Calculated properties

At the PBEsol+DMFT level, Nb2Se (P4/nmm) shows a largest local d moment surviving at long times in the paramagnet of 0.121 Bohr magnetons, a max. d-shell μ_inst of 1.730 Bohr magnetons and a quasiparticle mass enhancement of 1.108. At the r2SCAN level, CaPbF6 (R-3) (remark: without LO-TO splitting) shows a highest Γ-point phonon frequency of 550 cm⁻¹. According to r2SCAN+rVV10, cubic HgCr2Se4 (#227) has a ΔHf of -0.7 eV per atom. According to PBEsol, orthorhombic La2Co4Bi3As (#38) has a lowest ω_opt(Γ) (< 0 if imaginary) of 28.19 cm⁻¹. According to r2SCAN, CsSi2BO6 (I41/acd) has a basal-plane hole effective mass of 5.5 m_e and a hole mass parallel to the c-axis of 4.0 m_e. According to PBEsol, tetragonal Ta3Nb4 (#139) has a lowest ω_opt(Γ) (< 0 if imaginary) of 39.32 cm⁻¹. At the PBEsol level, rhombohedral Hf2Re3Fe (#166) shows a D_calc of 16.73 g/cm^3, a mean NN distance of 2.720 angstrom, a lattice constant a of 5.146 angstrom, a lattice parameter c of 12.61 angstrom and an average distance from the Re site to its 6 nearest neighbors of 2.573 angstrom. According to r2SCAN, filled skutterudite BaIr4As12 has a number of electrons in occupied 5p states per Ba atom of 5.9, a centroid of the occupied Ba 5p PDOS (EF = 0) of -14.52 eV, a number of electrons in occupied 5d states per Ir atom of 7.8, a centroid of the occupied Ir 5d PDOS (EF = 0) of -4.28 eV, a number of electrons in occupied 4s states per As atom of 1.7 and a centroid of the occupied As 4s PDOS (EF = 0) of -12.33 eV. At the r2SCAN with HSE06 band edges level, O vacancy in MgZn7O8 (Cm) (site 2a at 0.28 0 0.67) (remark: further charges may be stable) shows a zero-phonon line for electron capture in charge state +1 of 1.42 eV, a lattice relaxation energy for electron capture by the +1 charge state of 1.05 eV, an average phonon energy for electron capture in charge state +1 of 27 meV, a lower bound on the Huang–Rhys factor S for electron capture in charge state +1 of 39.1 and a classical energy barrier to non-radiative electron capture by the defect in charge state +1 of 0.03 eV. According to PBEsol, layered perovskite Sr2RuO4 (I4/mmm) has an electronic density of states near the Fermi level (within about 0.4 eV) of 0.454 states/eV per atom. According to r2SCAN+SOC, holes in tetragonal Cs2Pb(NO3)2Cl2 (#141) has a S at carrier concentration 1e+18 cm⁻³ and T = 600 K of 532 μV/K, a S at carrier concentration 1e+19 cm⁻³ and T = 600 K of 334 μV/K and a S at carrier concentration 1e+20 cm⁻³ and T = 600 K of 139 μV/K. At the Boltzmann equation in the hybrid HSE06 level, cubic Gd3AlO (#221) shows a relative coherence contribution to the lattice thermal conductivity at room temperature (BTE, HSE06) of 1.14 % and a HSE06 average phonon linewidth-to-frequency ratio at room temperature of 0.8 %. According to PBEsol, ulexite (NaCaB5O6(OH)6·5H2O) has a modulus of elasticity in shear (isotropic) of 22.8 GPa, an E_iso of 58.2 GPa, an isotropic transverse contraction ratio of 0.276, an elastic stiffness constant C11 of 88.8 GPa, an elastic stiffness constant C12 of 20.7 GPa and an elastic stiffness constant C13 of 23.1 GPa. According to r2SCAN with HSE06 band edges, H at an interstitial site in orthorhombic LaLuO3 (#62) (in the growth that favours it most) (remark: further charges may be stable) has an E_form at the VBM (q = +1) of -1.64 eV and an E_form at the VBM (q = -1) of 5.52 eV. According to r2SCAN, the 2H-AgGaO2(10-10) surface (AgO2 termination above 2 Ga, from the bulk band edges) has a conduction band minimum below the vacuum level of 4.7 eV. According to r2SCAN+rVV10, the cubic Rb2SnCl6(111) surface (#225) (RbCl3 termination above Sn, from the bulk band edges) has a conduction band minimum below the vacuum level of 4.2 eV. At the r2SCAN level, Ge-doped type-B NiSi2/Si(111) interface (Ge on Si site) (0.49×10¹⁴ per cm²) (remark: an idealized interface; this method failed its lab check) shows an interface segregation energy E_seg with respect to bulk Si of -0.01 eV, a ΔE_seg (NiSi2 bulk → interface) of -0.48 eV and a change in the conduction-band Schottky barrier with dopant segregation (doped − undoped) of 0.00 eV. At the HSE06 level, rhombohedral LuAg3Cl6 (#148) shows a theoretical direct band gap of 4.50 eV and a theoretical Eg^SOC of 4.30 eV. At the r2SCAN level, monoclinic La4CoPt (#15) shows a ⟨q_Bader⟩(La) of 1.02 e, a ⟨q_Bader⟩(Co) of -1.85 e and a ⟨q_Bader⟩(Pt) of -2.25 e. According to G₀W₀@r2SCAN, trigonal BiTe2 (#164) has an inelastic lifetime τ of 2 eV electrons in the G0W0 approximation of 11.5 fs, an electron λ_inel (2 eV, G₀W₀) of 11.6 nm, an electron λ_inel (5 eV, G₀W₀) of 2.9 nm, a quasihole lifetime at 2 eV from one-shot GW of 4.1 fs and a hole IMFP at 2 eV (G0W0) of 4.5 nm. At the r2SCAN level, orthorhombic Y6Ru2Al (#71) shows an absorption cross section per unit volume of a small sphere in water from 400 to 700 nm of 15 μm²/μm³ and an absorption cross section per unit volume of a small sphere in water from 700 to 1350 nm of 4.6 μm²/μm³. At the MACE-MPA-0 (machine-learned potential) level, hexagonal KLuO2 (#194) (+6.75% shear strain between [1-100] and [11-20]) shows a lowest ω_opt(Γ) (< 0 if imaginary) of 37.73 cm⁻¹. According to r2SCAN, Rh4ZnGa3 (Pmmm) has a Fermi-level DOS projected onto Rh 4d orbitals (per eV per Rh atom) of 0.24, a Fermi-level DOS projected onto Zn 3d orbitals (per eV per Zn atom) of 0.009, a Fermi-level DOS projected onto Ga 4s orbitals (per eV per Ga atom) of 0.013 and a Fermi-level DOS projected onto Ga 4p orbitals (per eV per Ga atom) of 0.089. According to r2SCAN, tetragonal Zr3InN (#127) has an ε″ (interband, 3 eV) of 14 and an ε″ (interband, 5 eV) of 7.0.